NiPdS4 (nickel palladium sulfide) [No. 15] was studied in r2SCAN+rVV10, where its principal EFG component V_zz at the Ni site equals -15.3 ×10²¹ V/m², its quadrupole asymmetry parameter for nickel equals 0.18, its absolute value of the nuclear quadrupole coupling constant of nickel equals 59.8 MHz and its Ni NQR frequency ν_NQR (highest line) equals 30.1 MHz.
CdSe2O5 [No. 15] was studied in G0W0 with spin-orbit coupling, where its computed E_gap equals 5.43 eV.
CaRh6P4 (calcium rhodium phosphide) [No. 187] was studied in r2SCAN, where its average imaginary part of the interband relative permittivity (800–2500 nm) equals 26.
Within r2SCAN, MgPt3B (magnesium platinum boride) [No. 166] is found to have an elastic modulus c11 of 318 GPa, an elastic modulus c12 of 142 GPa, an elastic modulus c13 of 98.2 GPa, an elastic modulus c33 of 220 GPa, an elastic modulus c44 of 39.6 GPa and an elastic modulus c14 of -1.0 GPa.
CaGd2Te4 (calcium gadolinium telluride) [No. 10] was studied in r2SCAN+rVV10, where its average Bader volume of Ca equals 14.7 Å^3, its average Bader volume of Gd equals 18.7 Å^3 and its average Bader volume of Te equals 47.5 Å^3.
The point defect Zr_Hf in K2HfH6 (potassium hafnium hydride) [No. 189] was studied in r2SCAN with HSE06 band edges (remark: further charges may be stable), where its transition level ε(-/0) measured from the VBM equals 4.81 eV and its transition level ε(-/0) measured down from the CBM equals 0.07 eV.
Li2BaGeSeS3 [No. 8] was studied in r2SCAN, where its m*_h (12° off [101]) equals 0.75 m_0, its b-axis hole effective mass equals 1.0 m_0 and its m*_h (7° off [10−1]) equals 1.9 m_0.
Within N12-SX, C15 TaCr2 is found to have a computed E_gap of 0.00 eV.
a (101)-oriented AgBiOSe surface [No. 129] (slab thickness = 11.0 Å) was studied in HSE06, where its computed lowest direct bandgap equals 1.002 eV.
NaErS2 [R-3m] was studied in r2SCAN, where its 1D u_rms(Na) at 0 K equals 0.071 angstrom, its 1D u_rms(Er) at 0 K equals 0.034 angstrom and its 1D u_rms(S) at 0 K equals 0.050 angstrom.
KBaBiUO7 [Imma] (temperature: 900, carriers: electrons, doping: 19) was studied in r2SCAN, where its μ_e (AMSET, 900 K, second-best axis) equals 0.0 cm² V⁻¹ s⁻¹, its fraction of electron scattering due to polar phonons in the pure crystal at 900 K equals 96 %, its Fröhlich scattering rate for electrons in the pristine material at 900 K equals 1266.0 per ps, its AMSET-calculated mobility at 900 K for an electron concentration of 10¹⁹ cm⁻³ equals 1 cm² V⁻¹ s⁻¹, its electrical conductivity σ calculated with AMSET for 10¹⁹ cm⁻³ electron doping at 900 K equals 1 S/cm and its AMSET power factor at 900 K and optimal electron doping along the most favourable axis equals 8.0 μW/(cm K²).
Mg2(BO3)F [No. 62] was studied in HSE06, where its computed smallest direct gap equals 6.57 eV and its computed E_g^SOC equals 6.54 eV.